Simulation summary

Zr4CON2 in P2/m
functional: r2SCAN meta-GGA
shear modulus μ: 141 GPa
Young's modulus E: 353 GPa
ν: 0.25
ρ: 7.08 g cm⁻³
B: 236 GPa
elastic anisotropy (universal index): 0.27